Co1 Cs2 F6 K1 (Immm, no. 71); r2SCAN+U; magnitude of the K quadrupole coupling constant 0.406 MHz; highest K NQR frequency 0.214 MHz; principal EFG component Vzz at the Co site 23.6 ×10²¹ V/m²; asymmetry parameter of the electric field gradient at Co 0.09; magnitude of the Co quadrupole coupling constant 240 MHz; highest Co NQR frequency 51.3 MHz
ZnMnInS4 (Imma); r2SCAN; magnitude of the Mn quadrupole coupling constant 8.24 MHz; highest Mn NQR frequency 2.45 MHz; principal EFG component Vzz at the In site -1.74 ×10²¹ V/m²; asymmetry parameter of the electric field gradient at In 0.03; magnitude of the In quadrupole coupling constant 32.4 MHz; highest In NQR frequency 5.41 MHz
Rh2 Ta3 V3 (R32, no. 155); r2SCAN; magnitude of the V quadrupole coupling constant 0.659 MHz; highest V NQR frequency 0.139 MHz; principal EFG component Vzz at the Rh site 0.08 ×10²¹ V/m²; asymmetry parameter of the electric field gradient at Rh 0.00
K1 Rb1 S1 Se2 Sn1 (P1̄, no. 2); r2SCAN+rVV10; magnitude of the S quadrupole coupling constant 26.8 MHz; highest S NQR frequency 13.4 MHz
Ga1 Hf1 Pt1 (P6̄2m, no. 189); r2SCAN; magnitude of the Ga quadrupole coupling constant 11.1 MHz; highest Ga NQR frequency 6.19 MHz
Li1 P1 S4 Zn1 (I4̄, no. 82); r2SCAN; magnitude of the S quadrupole coupling constant 31.4 MHz; highest S NQR frequency 16.1 MHz
CsNaFe2Br8 (P-1); r2SCAN+U+rVV10; magnitude of the Na quadrupole coupling constant 0.659 MHz; highest Na NQR frequency 0.330 MHz; principal EFG component Vzz at the Fe site -1.53 ×10²¹ V/m²; asymmetry parameter of the electric field gradient at Fe 0.45
Co1 Ge2 Sc1 Zr1 (C2/m, no. 12); r2SCAN; magnitude of the Zr quadrupole coupling constant 21.0 MHz; highest Zr NQR frequency 5.78 MHz; principal EFG component Vzz at the Co site -4.88 ×10²¹ V/m²; asymmetry parameter of the electric field gradient at Co 0.92; magnitude of the Co quadrupole coupling constant 49.6 MHz; highest Co NQR frequency 9.67 MHz
Cu1 In1 Pd2 Sc4 (R3̄m, no. 166); r2SCAN; magnitude of the Cu quadrupole coupling constant 6.56 MHz; highest Cu NQR frequency 3.28 MHz; principal EFG component Vzz at the In site -2.19 ×10²¹ V/m²; asymmetry parameter of the electric field gradient at In 0.00; magnitude of the In quadrupole coupling constant 40.8 MHz; highest In NQR frequency 6.80 MHz
C₁₃H₁₉ClGeN₂ (P1̄, no. 2); r2SCAN+rVV10; magnitude of the Cl quadrupole coupling constant 25.5 MHz; highest Cl NQR frequency 12.8 MHz
NbCo2Pd (P4/mmm); r2SCAN; magnitude of the Co quadrupole coupling constant 6.34 MHz; highest Co NQR frequency 1.33 MHz; principal EFG component Vzz at the Pd site -2.76 ×10²¹ V/m²; asymmetry parameter of the electric field gradient at Pd 0.00; magnitude of the Pd quadrupole coupling constant 44.0 MHz; highest Pd NQR frequency 13.2 MHz
GaMo3Te3 (P63/m); r2SCAN+rVV10; magnitude of the Mo quadrupole coupling constant 3.69 MHz; highest Mo NQR frequency 1.06 MHz; principal EFG component Vzz at the Te site -14.6 ×10²¹ V/m²; asymmetry parameter of the electric field gradient at Te 0.83
Na2ZnU2(C2O4)6·4H2O (P-1); r2SCAN+U; magnitude of the Zn quadrupole coupling constant 7.07 MHz; highest Zn NQR frequency 1.98 MHz
LaAuAsF (P4/nmm); r2SCAN; magnitude of the As quadrupole coupling constant 98.2 MHz; highest As NQR frequency 49.1 MHz; principal EFG component Vzz at the F site 0.33 ×10²¹ V/m²; asymmetry parameter of the electric field gradient at F 0.00
Os3 Sc2 Si3 Zr1 (Amm2, no. 38); r2SCAN; magnitude of the Zr quadrupole coupling constant 11.0 MHz; highest Zr NQR frequency 2.99 MHz
Rb3NaMnCl6 (R-3m); r2SCAN+U+rVV10; magnitude of the Na quadrupole coupling constant 0.897 MHz; highest Na NQR frequency 0.448 MHz; principal EFG component Vzz at the Mn site -0.53 ×10²¹ V/m²; asymmetry parameter of the electric field gradient at Mn 0.00; magnitude of the Mn quadrupole coupling constant 4.26 MHz; highest Mn NQR frequency 1.28 MHz
Ca2HfS4 (Pbam); r2SCAN; magnitude of the Hf quadrupole coupling constant 1308 MHz; highest Hf NQR frequency 276 MHz
Gd2 O5 Pt1 Sr1 (P4/mbm, no. 127); r2SCAN; magnitude of the Gd quadrupole coupling constant 268 MHz; highest Gd NQR frequency 138 MHz
N1 Pd1 Ru1 Sr2 (P4/mmm, no. 123); r2SCAN; magnitude of the Ru quadrupole coupling constant 248 MHz; highest Ru NQR frequency 74.4 MHz; principal EFG component Vzz at the N site -5.64 ×10²¹ V/m²; asymmetry parameter of the electric field gradient at N 0.00; magnitude of the N quadrupole coupling constant 2.79 MHz; highest N NQR frequency 2.09 MHz
La1 Ru1 Sn2 (Cmcm, no. 63); r2SCAN; magnitude of the Ru quadrupole coupling constant 10.6 MHz; highest Ru NQR frequency 2.88 MHz
Bi1 Cu1 S3 (Pnma, no. 62); r2SCAN; magnitude of the Cu quadrupole coupling constant 29.1 MHz; highest Cu NQR frequency 15.5 MHz
In2 Mo1 Ni9 (P4/mmm, no. 123); r2SCAN; magnitude of the In quadrupole coupling constant 17.8 MHz; highest In NQR frequency 2.97 MHz
C₁₁H₁₁ClN₂O (P2₁, no. 4); r2SCAN+rVV10; magnitude of the Cl quadrupole coupling constant 68.2 MHz; highest Cl NQR frequency 34.2 MHz
Bi2 Sb2 Sr5 (Cmce, no. 64); r2SCAN+rVV10; magnitude of the Sb quadrupole coupling constant 638 MHz; highest Sb NQR frequency 191 MHz